Simulation summary

CuAu<sub>9</sub> [P2/m, #10]; PET-OMat-S (machine-learned potential) (remark: doubtful); unit-cell volume 174.1 Å³; number of atoms in the cell 10; volume per atom 17.41 Å³
PdCd [Pm-3m]; r²SCAN; unit-cell volume (2 atoms) 33.93 Å³; volume per atom 16.97 Å³